First-principles data

| crystal | symmetry | method | result |
|---|---|---|---|
| ZrNb2AlC2 | P63/mmc | DFT-r2SCAN | unit-cell volume (12 atoms) 169.1 Å³ |
| Zr<sub>4</sub>AlN<sub>2</sub> | Cmcm | DFT-r2SCAN | unit-cell volume 443.5 Å³; number of atoms in the cell 28 |